DFT results

Within r2SCAN, MgAg6Al2 (C2/c) is found to have a magnitude of the Al quadrupole coupling constant of 1.64 MHz and a highest Al NQR frequency of 0.473 MHz.

CaLaBiO (#129) was studied in r2SCAN+rVV10, where its magnitude of the La quadrupole coupling constant equals 47.0 MHz, its highest La NQR frequency equals 10.1 MHz, its principal EFG component Vzz at the Bi site equals -9.20 ×10²¹ V/m², its EFG asymmetry parameter η at the Bi site equals 0.00, its magnitude of the Bi quadrupole coupling constant equals 93.8 MHz and its highest Bi NQR frequency equals 15.6 MHz.

Within r2SCAN, NbMnP2 (#62) is found to have a magnitude of the Mn quadrupole coupling constant of 12.8 MHz and a highest Mn NQR frequency of 3.78 MHz.

K2Ir(NH3)Cl5 (#62) was studied in r2SCAN, where its magnitude of the N quadrupole coupling constant equals 1.03 MHz and its highest N NQR frequency equals 0.793 MHz.

Within r2SCAN, Rh4GaGe3 (R3) is found to have a magnitude of the Ge quadrupole coupling constant of 42.1 MHz and a highest Ge NQR frequency of 7.00 MHz.

Sc2Ir5AlSi2 (#127) was studied in r2SCAN, where its magnitude of the Al quadrupole coupling constant equals 0.898 MHz, its highest Al NQR frequency equals 0.269 MHz and its principal EFG component Vzz at the Si site equals -1.66 ×10²¹ V/m².

Within r2SCAN, Ca2Pt7ZnP3 (I-4m2) is found to have a magnitude of the Zn quadrupole coupling constant of 0.471 MHz and a highest Zn NQR frequency of 0.141 MHz.

Within r2SCAN+rVV10, RbBiIn2Br6 (#146) is found to have a magnitude of the Bi quadrupole coupling constant of 1.01 MHz and a highest Bi NQR frequency of 0.168 MHz.

Within r2SCAN, Ra3In2O5Br2 (#139) is found to have a magnitude of the Br quadrupole coupling constant of 44.9 MHz and a highest Br NQR frequency of 22.4 MHz.

Within r2SCAN, CaRh2GeSi (#129) is found to have a magnitude of the Ge quadrupole coupling constant of 32.6 MHz, a highest Ge NQR frequency of 5.43 MHz, a principal EFG component Vzz at the Si site of -2.45 ×10²¹ V/m² and an EFG asymmetry parameter η at the Si site of 0.00.

Mg2NF (#166) was studied in r2SCAN, where its magnitude of the N quadrupole coupling constant equals 1.27 MHz, its highest N NQR frequency equals 0.954 MHz, its principal EFG component Vzz at the F site equals -1.75 ×10²¹ V/m² and its EFG asymmetry parameter η at the F site equals 0.00.

Ca3CuGa3Si2 (#189) was studied in r2SCAN, where its magnitude of the Cu quadrupole coupling constant equals 4.51 MHz, its highest Cu NQR frequency equals 2.25 MHz, its principal EFG component Vzz at the Ga site equals -4.52 ×10²¹ V/m², its EFG asymmetry parameter η at the Ga site equals 0.15, its magnitude of the Ga quadrupole coupling constant equals 18.7 MHz and its highest Ga NQR frequency equals 9.37 MHz.